Q: What does DFT-PBE give for Ba₂HfVO₆ [P4/mmm, tetragonal]?
A: The conventional cell volume is 137.6 Å³ and the number of formula units Z is 1.

Q: What does r2SCAN+D3(BJ) give for InTeI [P2₁/c, monoclinic]?
A: The cell volume V is 438.0 Å³ and the number of atoms in the cell is 12.

Task: estimate the DFT-PBE result for Ca₂Mg₃Si [R3̄m, rhombohedral].
Answer: unit cell volume (hexagonal axes) 448.7 Å³ and number of atoms in the cell 18

Q: What does HISS give for NiMo5 [Cmmm]?
A: The volume of the conventional unit cell is 176.2 Å³, the number of atoms in the cell is 12 and the volume per atom is 14.69 Å³.

Q: What does BEEF-vdW give for dimorphite (As₄S₃) [Pnma, orthorhombic]?
A: The cell volume (Z = 4) is 954.2 Å³.

Task: estimate the DFT-HSE06 result for FePd [Fddd, orthorhombic] (remark: doubtful: this method may have relaxed the cell to another structure than the given one).
Answer: volume of the unit cell (Z = 8) 231.9 Å³ and volume per atom 14.49 Å³

Q: What does DFT-r2SCAN give for BaPd₂Si₄ [I4/mmm, tetragonal]?
A: The unit cell volume is 298.2 Å³ and the number of formula units Z is 2.

Task: estimate the r2SCAN+rVV10 result for InAlS₂ [C2/c, monoclinic].
Answer: unit cell volume 1567 Å³, number of atoms in the cell 64 and volume per atom 24.48 Å³

Q: What does DFT-r2SCAN give for In [I4/mmm, tetragonal]?
A: The unit cell volume (2 atoms) is 52.68 Å³.

Q: What does PBE+D3(BJ) give for HfSiS [P4/nmm, tetragonal]?
A: The unit-cell volume is 97.59 Å³ and the number of formula units Z is 2.

Task: estimate the DFT-r2SCAN result for zinc blende FeN [F4̄3m, cubic].
Answer: volume of the conventional unit cell 73.78 Å³, number of formula units Z 4 and volume per atom 9.223 Å³

Task: estimate the DFT-r2SCAN result for AuCdAs [P3m1, trigonal].
Answer: cell volume V 64.20 Å³ and number of atoms in the cell 3